First-principles data

| formula | space group | case | theory | remark | result |
|---|---|---|---|---|---|
| CuLi₄N₂Ni | P-3m1 | u: 8.9, double counting: fixed, bands: r2scan, kelvin: 600 | r2SCAN+DMFT at 600 K with U = 8.9 eV and a fixed double counting | - | magnetic-ion contribution to the states at the poorer edge of the DMFT gap (0 if there is no gap or a wide band sets it) 53 % |
| MoV5 | Cmmm | - | BLYP | - | density of electronic states g(E) within roughly 0.2 eV on either side of the Fermi level 1.431 states/eV per atom |
| R-3c GaF₃ (0001) covered by P6₃/mmc Ta₂GaC (0001), fit 2 | - | - | r2SCAN+rVV10 | this method failed a lab check: work of separation | interfacial work of separation 2.78 J/m2 |
| C₇H₁₄ClN₁₀NdO₆ | P-1 | - | r2SCAN+rVV10 | 4f levels left out | area-normalized exfoliation energy 33.5 meV/Å²; energy per atom required to isolate a layer from the bulk 38 meV atom⁻¹; exfoliation energy without layer relaxation 44.2 meV/Å²; monolayer ionization potential 6.04 eV |
| LaO₆Sr₂Ta | R-3 | - | DFT (PBEsol) | - | Voigt–Reuss–Hill shear modulus 48.79 GPa; Hill-averaged Young's modulus 129.8 GPa; elastic constant C11 230.6 GPa; elastic constant C12 112.9 GPa; elastic constant C13 73.72 GPa; elastic constant C33 183.9 GPa |
| Hf₃N₄Zr₂ | C2/m | - | r2SCAN, from the Fermi surface | - | average plasma frequency ω_p 3.54 eV |
| KLi₃O₄Pb | P-1 | - | r2SCAN meta-GGA | - | potassium 3p occupation number per atom 5.9; occupied K 3p band center relative to the valence band maximum -11.93 eV; lead 6s occupation number per atom 1.0; occupied Pb 6s band center relative to the valence band maximum -6.37 eV; lead 6p occupation number per atom 1.0; occupied Pb 6p band center relative to the valence band maximum -2.64 eV |
| Ru(0001) on TiN(001) (rock salt structure) | - | - | r2SCAN+rVV10 | - | interfacial work of separation 2.82 J/m2; work of adhesion W_ad (at most 2γ_metal) 2.82 J/m2; angle of contact 97.6 deg; interface distance d_int 2.16 angstrom |
| AgF₄Sc | P4/mmm | - | DFT (PBEsol) | - | m_e* 0.60 m_e |
| Ru₂VZn | Fm-3m | - | r2SCAN meta-GGA | - | shortest Ru–Zn distance 2.58 angstrom; shortest V–Ru distance 2.58 angstrom |
| Hf₅MoRu₄ | P4/mmm | - | SevenNet-l3i5 (machine-learned potential) | without LO-TO splitting | top zone-centre optical mode 199 cm^-1 |
| CoIrMnPb | F-43m | - | DFT (PBEsol) | - | ΔE_f 0.28 eV atom⁻¹ |
| K₂PbTe₄Th | P2/m | - | r2SCAN+rVV10 | - | electron effective mass m_e* along the b direction 0.47 m_e; [101]-direction electron mass 0.76 m_e; electron effective mass at 4° from [10−1] 14 m_e |
| melt-quenched amorphous La₂O₃-SrO (molar ratio 33.3:66.7) | - | - | r2SCAN+rVV10 | a learned potential made the glass | specific heat capacity in the harmonic approximation at 500 K 0.400 J g⁻¹ K⁻¹; specific heat capacity in the harmonic approximation at 600 K 0.406 J g⁻¹ K⁻¹ |
| Ba2SrSn2As4 | C2/m | 119Sn Mössbauer spectrum | r2SCAN+rVV10 | - | Sn Mössbauer isomer shift with respect to CaSnO₃ or SnO₂ 2.45 mm/s; nuclear quadrupole splitting of Sn 1.57 mm/s; V_zz(Sn) -18.1 ×10²¹ V/m²; Sn quadrupolar asymmetry parameter η_Q 0.53 |
| copper(II) diselenite | C2/c | - | r2SCAN+rVV10 | - | shortest Se–O distance 1.67 angstrom; shortest Cu–O distance 1.93 angstrom |